First-principles data

Mn3Ni12Ag (P4/mmm, No. 123) by r2SCAN meta-GGA -> magnetization M 1.2 μB/atom
TiNbB4 (P6/mmm, No. 191) by r2SCAN meta-GGA -> magnetization M 0.0 μB/atom
LaEuH5 (I41md, No. 109) by r2SCAN meta-GGA -> magnetization M 1.0 μB/atom
B2 NiMn (Pm-3m, No. 221) by WC -> magnetization M 2.2 μB/atom
titanium sesquioxide (Immm, No. 71) by HSE06 hybrid DFT -> magnetization M 0.0 μB/atom
K2Li2Ba4Ag4Po3Te9 (Pmm2) by r2SCAN+rVV10 -> magnetization M 0.0 μB/atom
bismuth fluoride (P63/mmc, No. 194) by r2SCAN meta-GGA -> magnetization M 0.0 μB/atom
UPdSb2 (P4/nmm), +1% biaxial strain in the (001) plane by DFT-LDA -> magnetization M 0.0 μB/atom
Ag2MnAsS4 (I-4, No. 82) by r2SCAN meta-GGA -> magnetization M 0.5 μB/atom
ScCr2HfS6 (R3, No. 146) by r2SCAN meta-GGA -> magnetization M 0.7 μB/atom
CuPo (P63mc, No. 186) by r2SCAN+rVV10 -> magnetization M 0.0 μB/atom
V5Ru4Pt (P4/mmm, No. 123), lattice fixed to that of V5Ru4Co by DFT (PBEsol) -> magnetization M 0.2 μB/atom